DFT results

At the MACE-MPA-0 (machine-learned potential) level, BaZn2P2 (I4/mmm) shows a unit cell volume of 222.1 Å³ and a number of formula units Z of 2. According to r2SCAN meta-GGA, LuReMn (Imma) has a cell volume V (Z = 4) of 208.1 Å³. At the DFT (PBEsol) level, LuY2Fe9 (R-3m) shows a conventional cell volume (hexagonal axes) of 505.4 Å³ and a number of atoms in the cell of 36. At the r2SCAN0 level, Cd3ZnSeTe3 (P3m1) shows a unit-cell volume of 252.3 Å³, a number of atoms in the cell of 8 and a volume per atom of 31.54 Å³. According to DFT (PBEsol), TiCu6Al5 (Cmmm) has a cell volume of 314.6 Å³ and a number of formula units Z of 2. At the r2SCAN meta-GGA level, LuMn2Si2 (I4/mmm) shows a unit cell volume (10 atoms) of 152.0 Å³. At the PBE+U level, EuHgSnSe4 (Ama2) shows a volume of the conventional unit cell of 852.6 Å³, a number of formula units Z of 4 and a volume per atom of 30.45 Å³. At the r2SCAN+rVV10 level, BeCdSi2P4 (I-42m) shows a cell volume (Z = 2) of 297.6 Å³ and a volume per atom of 18.60 Å³. According to r2SCAN+U+rVV10, Rb2AgCuBr4Cl2 (I4/mmm) has a conventional cell volume of 548.4 Å³ and a number of formula units Z of 2. According to PBE+U, CuNiVF6 (P4_2nm) has a volume of the unit cell of 221.4 Å³, a number of atoms in the cell of 18 and a volume per atom of 12.30 Å³. According to r2SCAN meta-GGA, TlCu7Pd24S14 (Cm) has a volume of the conventional unit cell (Z = 2) of 1432 Å³. At the DFT (PBE) level, HfOsIrSn (F-43m) shows a unit cell volume of 278.2 Å³ and a number of atoms in the cell of 16.